{"compound": "triclinic Ti19Se20", "space_group": "P1", "method": "r²SCAN", "total magnetic moment per atom [Bohr magnetons per atom]": 0.00}
{"compound": "monoclinic ZnRuO4", "space_group": "P2/c", "method": "r²SCAN", "calculated electronic band gap [eV]": 0.08}
{"compound": "rhombohedral Cd6SnSSe6", "space_group": "R3m", "method": "GGA-PBEsol", "elastic stiffness coefficient c33 [GPa]": 106.6, "elastic stiffness coefficient c44 [GPa]": 35.18, "Voigt-Reuss-Hill Poisson ratio ν_VRH": 0.309, "longitudinal acoustic velocity (polycrystalline average) [km/s]": 4.026, "polycrystalline transverse sound velocity [km/s]": 2.118, "θD from the mean sound velocity [K]": 250.2}
{"compound": "monoclinic CdIn4Sb4Se", "space_group": "Cm", "system": "neutral Sb vacancy defect (Vac_Sb) (site 1 of 4), 30-atom cell, μi = μi(pure element)", "method": "BEEF-vdW", "remark": "doubtful: it includes the strain energy of another functional's geometry", "defect formation enthalpy ΔHf [eV]": 1.09}